First-principles data

crystal; space group; functional; convex hull distance ΔE_hull [meV per atom]; E_coh per atom [eV/atom]; ρ [g cm⁻³]; energy of formation including the spin-orbit interaction [eV/atom]; observed
orthorhombic PbCu₃V₂O₈Cl₂; Ibam; r2SCAN meta-GGA; 0.0; 4.73; 5.03; -1.638; density = 4.81 g/cm³ (leningradite, single crystal, measured specific gravity)